Calculated properties

| compound | space group | case | theory | result |
|---|---|---|---|---|
| WMoSSe2Te | P3m1 | under biaxial strain of +2% in the (0001) plane | PET-MAD-S 1.6+D3(BJ) (machine-learned potential) | volume per atom 21.7 Å³/atom |
| SrCaAu2Zn | Imm2 | +2% [001] uniaxial strain, lateral dimensions fixed | r2SCAN meta-GGA | lowest ω_opt(Γ) (< 0 if imaginary) 53.54 1/cm |
| HfTaCr4 | F-43m | - | r2SCAN meta-GGA | volume per atom 14.1 Å³/atom |
| Na2PtH6 | Fm-3m | - | HSE06 hybrid DFT | calculated minimum direct band gap 5.45 eV |
| MgFeZn | Imma | - | r2SCAN meta-GGA | DOS at the Fermi level 0.47 per eV per atom |
| Sn3Ge7Si2 | C2 | neutral Ge vacancy (site 4 of 6), 36-atom cell | r2SCAN meta-GGA | density of states within about 0.4 eV of the Fermi energy 0.163 states/eV per atom |
| TaVO4 | P2_1/c | T = 600 K | r2SCAN+U | κL along a in a single 100 nm grain 3.7 W m-1 K-1; intragrain lattice thermal conductivity along b for a grain size of 100 nm 4.4 W m-1 K-1; lattice thermal conductivity along the c axis within a single 100 nm grain 5.8 W m-1 K-1 |
| Ba2Zn3In | Fmmm | - | r2SCAN meta-GGA | ρλ along the worst axis 25.4 ×10⁻¹⁶ Ω m² |
| ScPtP(001) | Pnma | outermost layer Pt, subsurface P | r2SCAN meta-GGA | surface energy per unit area 1.55 J m⁻² |
| HgZn5Se2Te4 | P3m1 | - | r2SCAN meta-GGA | conduction-band effective mass 0.10 m0 |
| sodium iodide (100) (Fm-3m)/silicon(100) (Fd-3m) stack, coincidence cell 4 | - | - | r2SCAN+rVV10 | work of separation 0.401 J m⁻²; shortest interatomic distance across the interface 2.79 Å; interface dipole -1.33 eV |
| CaLa2S4 | Pnma | - | r2SCAN+rVV10 | formation enthalpy -2.42 eV atom⁻¹ |
| Ge2ZnS2Te | P3m1 | - | DFT (PBEsol) | lowest ω_opt(Γ) (< 0 if imaginary) 43.53 1/cm |
| KErTe2(10-14) (R-3m)/osmium diantimonide (110) (Pnnm) stack | - | - | r2SCAN+rVV10 | work of separation 0.53 J m⁻²; shortest interatomic distance across the interface 2.93 Å; interface dipole -0.51 eV |
| Cd2Zn3S2Se3 | Imm2 | under biaxial strain of +1% in the (001) plane | RS-DDH | calculated direct band gap 2.111 eV |
| DyCu3S3 | R-3 | - | r2SCAN meta-GGA | S quadrupolar coupling magnitude 1.44 MHz; highest NQR transition frequency for S 0.740 MHz |